Calculated properties

CaNi2Si in Cmcm; r2SCAN meta-GGA; σ_abs/V for a small spherical nanoparticle in water at λ = 400–700 nm: 24 μm²/μm³; σ_abs/V for a small spherical nanoparticle in water at λ = 700–1350 nm: 5.9 μm²/μm³